[r²SCAN] amorphous Co67P18Ti10B5 (remark: a learned potential made the glass): ρ = 7.56 g/cm3